First-principles data

Ca2Tb3Te6 [#12] by DFT-r2SCAN -> plasma energy in r2SCAN 2.63 eV, resistivity at 300 K of a square wire 8 nm wide in r2SCAN 83.2 μΩ cm, phonon-limited resistivity at 77 K by Ziman's formula in r2SCAN 7.59 μΩ cm, Drude lifetime of the electrons at 300 K in r2SCAN 18.5 fs, rise of the phonon-limited resistivity with temperature at 300 K in r2SCAN 0.347 % per K, ratio of the highest to the lowest resistivity by direction in r2SCAN 1.21
K3Pt4Cd4 [#217] by DFT-r2SCAN -> plasma energy in r2SCAN 3.10 eV, resistivity at 300 K of a square wire 8 nm wide in r2SCAN 70.7 μΩ cm, phonon-limited resistivity at 77 K by Ziman's formula in r2SCAN 7.78 μΩ cm, Drude lifetime of the electrons at 300 K 14.4 fs, rise of the phonon-limited resistivity with temperature at 300 K in r2SCAN 0.341 % per K, ratio of the highest to the lowest resistivity by direction in r2SCAN 1.00